Rb$_{2}$PdC$_{2}$ (#164) by r2SCAN meta-GGA → compression modulus 34 GPa
RhCd$_{2}$ (#123) by isotropic Eliashberg theory in PBEsol → isotropic Eliashberg T$_{c}$ 0.0 K